orthorhombic BeKO9P3 (space group P212121), at 300 kelvin | r2SCAN | 90% thermal conductivity accumulation frequency: 514 cm⁻¹
orthorhombic perovskite yttrium cobaltite, at 600 kelvin | r2SCAN+U | 50% thermal conductivity accumulation frequency: 85 cm⁻¹ | 90% thermal conductivity accumulation frequency: 278 cm⁻¹
pyrite-type zinc diselenide (space group Pa-3), at 300 kelvin | r2SCAN | 50% thermal conductivity accumulation frequency: 37 cm⁻¹ | 90% thermal conductivity accumulation frequency: 120 cm⁻¹
Cu2ZnSiTeSe3 (space group Cm), at 600 K | r2SCAN | 50% thermal conductivity accumulation frequency: 32 cm⁻¹ | 90% thermal conductivity accumulation frequency: 71 cm⁻¹
orthorhombic O4SrTb2 (space group Pnma), at 600 kelvin | r2SCAN | 50% thermal conductivity accumulation frequency: 54 cm⁻¹ | 90% thermal conductivity accumulation frequency: 150 cm⁻¹
YWN3 (space group P21/m), at 600 K | r2SCAN | 50% thermal conductivity accumulation frequency: 64 cm⁻¹ | 90% thermal conductivity accumulation frequency: 286 cm⁻¹
BiB2O4F (space group P32), at 600 K | r2SCAN | 50% thermal conductivity accumulation frequency: 44 cm⁻¹ | 90% thermal conductivity accumulation frequency: 617 cm⁻¹
monoclinic NiPtSi2 (space group P21/m), at 300 kelvin | r2SCAN | 50% thermal conductivity accumulation frequency: 56 cm⁻¹ | 90% thermal conductivity accumulation frequency: 121 cm⁻¹
NASICON-type Hf2KO12P3, at 300 kelvin | r2SCAN | 50% thermal conductivity accumulation frequency: 62 cm⁻¹ | 90% thermal conductivity accumulation frequency: 205 cm⁻¹
orthorhombic Ca2P2Zn (space group Cmc21), at 600 kelvin | r2SCAN | 50% thermal conductivity accumulation frequency: 55 cm⁻¹ | 90% thermal conductivity accumulation frequency: 184 cm⁻¹
hexagonal AlLa3NiS7 (space group P63), at 300 kelvin | r2SCAN | 50% thermal conductivity accumulation frequency: 35 cm⁻¹ | 90% thermal conductivity accumulation frequency: 83 cm⁻¹
triclinic Co(VO)2(PO4)2·4H2O (space group P-1), at 300 kelvin | r2SCAN+U | 50% thermal conductivity accumulation frequency: 77 cm⁻¹ | 90% thermal conductivity accumulation frequency: 326 cm⁻¹
monoclinic SrCrO4 (strontium chromate) (space group P21/c), at 300 kelvin | r2SCAN | 50% thermal conductivity accumulation frequency: 48 cm⁻¹ | 90% thermal conductivity accumulation frequency: 158 cm⁻¹
orthorhombic Cd2O3Zn (space group Imm2), at 300 kelvin | r2SCAN | 50% thermal conductivity accumulation frequency: 54 cm⁻¹ | 90% thermal conductivity accumulation frequency: 128 cm⁻¹
orthorhombic Ba5In4S7Te4 (space group Imm2), at 300 kelvin | r2SCAN+rVV10 | 50% thermal conductivity accumulation frequency: 37 cm⁻¹ | 90% thermal conductivity accumulation frequency: 89 cm⁻¹
orthorhombic PtGe2 (platinum digermanide) (space group Pnnm), at 300 kelvin | r2SCAN | 50% thermal conductivity accumulation frequency: 51 cm⁻¹ | 90% thermal conductivity accumulation frequency: 108 cm⁻¹